Computed values

Calculations on tetragonal ordered CsSrP<sub>0.5</sub>As<sub>0.5</sub> (space group P4mm, No. 99) (under biaxial strain of -0.75% in the (001) plane) with rMS-RPBEl yield a volume of 42 Å^3/atom.
Calculations on cubic Hf<sub>3</sub>TaO (space group Pm-3m, No. 221) with DFT (r2SCAN) yield a volume of 17 Å^3/atom.
With DFT (PBEsol), we obtain for Cu2HgSnSTe3 (space group Cm) (at 3 GPa) a volume of 26 Å^3/atom.
Calculations on Mg2YAu2 (space group I4/mmm) with optB88-vdW yield a volume of 21 Å^3/atom.
With SCAN, we obtain for FeRuSi4 (space group P4/mmm) (1 + 1 superlattice) a volume of 13 Å^3/atom.
Calculations on hexagonal ordered GaTe<sub>0.5</sub>S<sub>0.5</sub> (space group P-6m2, No. 187) (P3m1 chemical order, 0% hetero-pairs) with MACE-MPA-0+D3(BJ) (machine-learned potential) yield a volume of 25 Å^3/atom.
Calculations on Mg2CdZnTe4 (space group Cm) with DFT (PBEsol) yield a volume of 32 Å^3/atom.
Calculations on rhombohedral Pb<sub>2</sub>Zn<sub>3</sub>S<sub>2</sub>Se<sub>3</sub> (space group R3m, No. 160) with PBE0 yield a volume of 27 Å^3/atom.
With hybrid DFT (HSE06), we obtain for tetragonal Cu<sub>2</sub>Co<sub>2</sub>PtNi (space group P4/mmm, No. 123) a volume of 13 Å^3/atom.
With EAM (force field), we obtain for orthorhombic NiAgCuAl (space group Pmmm, No. 47) (under biaxial strain of +3% in the (001) plane) (remark: doubtful: it relaxed to a cell whose proportions differ from the given one's by over 8%) a volume of 15 Å^3/atom.
Calculations on ZnNbF6 (space group P312) (at 20 GPa) with DFT (PBEsol) yield a volume of 10 Å^3/atom.
With DFT (r2SCAN), we obtain for monoclinic TaCoSi (space group P2<sub>1</sub>/m, No. 11) a volume of 13 Å^3/atom.
With HISS+SOC, we obtain for trigonal RbGaBiH (space group P3m1, No. 156) a volume of 28 Å^3/atom.
Calculations on Cs2CaCd2Se4 (space group C2/m) with r2SCAN+rVV10 yield a volume of 32 Å^3/atom.
With DFT (r2SCAN), we obtain for tetragonal Sr<sub>2</sub>YPd<sub>4</sub>Sn<sub>3</sub> (space group P-4m2, No. 115) a volume of 24 Å^3/atom.
Calculations on cubic ScCu<sub>7</sub>O<sub>12</sub> (space group Im-3, No. 204) (under biaxial strain of +3% in the (110) plane) with DFT (r2SCAN) yield a volume of 10 Å^3/atom.